Computed values

- InMg$_3$N (space group Pm$\bar{3}$m): r2SCAN meta-GGA conventional cell volume (5 atoms) 82.85 Å³
- AlAu$_5$Ba$_{10}$ (space group Fmm2): r2SCAN meta-GGA conventional cell volume (Z = 4) 2490 Å³
- Ta3WB4 (space group Cm): MACE-MPA-0 (machine-learned potential) conventional cell volume (16 atoms) 177.9 Å³
- matlockite-type BaClF (space group P4/nmm): DFT (PBEsol) conventional cell volume (Z = 2) 135.2 Å³